DFT results

Formula  Space group  Theory  Result  measured
triclinic Li5Nb5W3O24  No. 1  DFT-r2SCAN  electronic permittivity 5.08; lowest optical vibration at Γ 75 cm⁻¹; highest vibration at Γ, with the longitudinal shift 969 cm⁻¹; mean frequency of the polar vibrations 171 cm⁻¹  -
tetragonal KBiF4  No. 123  DFT-r2SCAN  electronic permittivity 2.63  -
triclinic Ca3Sc2Ti3O12  No. 1  DFT-r2SCAN  electronic permittivity 5.09; lowest optical vibration at Γ 109 cm⁻¹; highest vibration at Γ, with the longitudinal shift 787 cm⁻¹  -
tetragonal KLiCdS2  No. 119  DFT-r2SCAN  electronic permittivity 4.11; lowest optical vibration 56 cm⁻¹; highest vibration at Γ, with the longitudinal shift 383 cm⁻¹; frequency of Li in step with its own copies 324 cm⁻¹  -
trigonal titanium oxydifluoride (TiOF2)  No. 152  DFT-r2SCAN  electronic permittivity 3.42; lowest optical vibration 99 cm⁻¹; highest vibration at Γ, with the longitudinal shift 1010 cm⁻¹; largest principal refractive index 1.97; largest principal Born charge of Ti 6.91 e  -
tetragonal AgBSe2  No. 122  DFT-r2SCAN  electronic permittivity 8.11  -
tetragonal actinium oxybromide (AcOBr)  No. 129  DFT-r2SCAN  electronic permittivity 4.06; lowest optical vibration at Γ 85 cm⁻¹; highest vibration at Γ, with the longitudinal shift 500 cm⁻¹; mean frequency of the polar vibrations 112 cm⁻¹  -
orthorhombic KWO2N  No. 26  DFT-r2SCAN  electronic permittivity 5.36  -
tetragonal Li2BeCl4  No. 121  DFT-r2SCAN  electronic permittivity 2.44; lowest optical vibration at Γ 76 cm⁻¹; highest vibration at Γ, with the longitudinal shift 599 cm⁻¹  -
tetragonal ordered NaIn0.5Al0.5S2  No. 82  DFT-r2SCAN  electronic permittivity 4.06  -
tetragonal tantala (Ta2O5)  No. 141  DFT-r2SCAN  electronic permittivity 4.87; lowest optical vibration -16 cm⁻¹; largest principal refractive index 2.26; largest principal Born charge of Ta 9.75 e  Ta2O5 (phase not stated): electronic permittivity = 4.84 (refractive index squared)
triclinic IrI2Cl  No. 2  DFT-r2SCAN  electronic permittivity 6.32  -
orthorhombic Na2PdAs2  No. 63  DFT-r2SCAN  electronic permittivity 13.27  -
tetragonal NiSi3P4  No. 121  DFT-r2SCAN  electronic permittivity 16.02; lowest optical vibration 149 cm⁻¹; highest vibration at Γ, with the longitudinal shift 519 cm⁻¹; largest principal refractive index 4.08; mean Born charge of Ni -3.12 e  -
monoclinic CsGaTe2  No. 15  DFT-r2SCAN  electronic permittivity 5.23  -
cubic Rb2KBiF6  No. 225  DFT-HSE06  electronic permittivity 2.06; lowest optical vibration at Γ -92 cm⁻¹; highest vibration at Γ, with the longitudinal shift 474 cm⁻¹  -